Experimentally, NbC (Fm-3m) has a mean surface energy of 2.35 J/m². Within PBE, NbC (10-10) (P6_3/mmc) (16.2 Å slab) is found to have a surface formation energy of 2.50 J m-2.

Within r2SCAN, Pd2BaGe2 (I4/mmm) is found to have a solar-weighted absorptance of a planar surface of 42 %, a −ε1/ε2 at 633 nm of 0.55, an optical reflectance for 633 nm light of 63 % and a visible light transmittance of a film 10 nm thick of 39 %.

When Ag3SI (β, Pm-3m) is measured, the density is 6.86 g/cm³ (single crystal, measured density). gamma-Ag3SI was studied in r2SCAN+rVV10, where its ρ equals 6.97 g/cm^3, its E_hull (compound itself excluded from the hull) equals 21 meV per atom and its E_coh per atom equals 2.96 eV/atom.

Cd2AgLuSe4 (P3m1) (temperature: 300, bands: hse06, carriers: electrons, doping: 19) was studied in AMSET (r2SCAN's bands fitted to HSE06's, with spin-orbit coupling), where its electron mobility μe at 300 K along the second-highest-mobility axis (AMSET) equals 198 cm² V⁻¹ s⁻¹, its POP share of the total electron scattering rate at 300 K (pure crystal) equals 97 %, its 1/τ_POP (electrons, pure crystal, 300 K) equals 53.5 per ps, its electrical conductivity at an electron concentration of 10¹⁹ cm⁻³ and 300 K (AMSET) equals 503 S/cm and its n-type Seebeck coefficient S (10¹⁹ cm⁻³, 300 K, AMSET) equals -101 uV/K.

Within LDA, an isolated sheet of γ-GaSe (R3m) (4L) is found to have a cleavage energy of 0.15 J m-2.

Within r2SCAN, CoYB4 (Pbam) is found to have an average volume per atom of 9.5 Å^3/atom.

Within SevenNet-l3i5 (machine-learned potential), Pt2Si (I4/mmm) (remark: doubtful: this method may have relaxed the cell to another structure than the given one) is found to have a lowest zone-center optical phonon frequency (negative if imaginary) of 127.3 cm^-1.

D022 TiAl3 (I4/mmm) was studied in r2SCAN, where its ρph(300 K) along the best-conducting direction (r2SCAN) equals 9.31 μΩ cm, its ρ_max/ρ_min over crystal directions in r2SCAN equals 1.09, its phonon-limited resistivity at 77 K from the Ziman formula (r2SCAN) equals 0.65 μΩ cm, its temperature coefficient of resistivity (TCR) due to electron-phonon scattering at 300 K, calculated with r2SCAN equals 0.42 % per K, its τ_Drude (300 K, r2SCAN) equals 26.2 fs and its r2SCAN plasma frequency equals 4.42 eV.

SnNbTa (I4mm) was studied in PBEsol, harmonic, where its maximum phonon frequency (PBEsol) equals 230 cm^-1, its GGA-PBEsol frequency of the leading phonon instability (negative, 0 if absent) equals 0 cm^-1, its minimum PBEsol ω_opt at Γ (< 0 if imaginary) equals 153 cm^-1, its normalized first moment of the Sn partial phonon DOS (PBEsol) equals 146 cm^-1, its PBEsol rms displacement of Sn along one axis at 298 K equals 0.066 Å and its PBEsol rms displacement of Sn along one axis at 0 K equals 0.033 Å.

Within PBE, Ce2Ni2Sn (Immm) is found to have a ρ of 8.22 g/cm^3, an E_hull (compound itself excluded from the hull) of 66 meV per atom, an E_coh per atom of 4.78 eV/atom and a DOS(EF) of 2.01 per eV per atom.

Within rev-vdW-DF2, NbNaOBr4 (C2) is found to have an average volume per atom of 26.0 Å^3/atom.

Co7Nb6As7 (R3) was studied in r2SCAN, where its average volume per atom equals 15.7 Å^3/atom.